Formula, Space group, Theory, Result
O3-type sodium chromium disulfide, -, SevenNet-l3i5 (machine-learned potential), "conventional cell volume (hexagonal axes, Z = 3) 217.2 Å³"
IrPd2Ni3Si3, Amm2, PBEsol, unit cell volume 221.2 Å³; number of formula units Z 2; volume per atom 12.29 Å³
tungsten trioxide, P-42_1m, r2SCAN, unit-cell volume (Z = 4) 223.1 Å³
Fe4CoPd2Ni, I4/mmm, PBEsol, volume of the conventional unit cell 192.8 Å³; number of formula units Z 2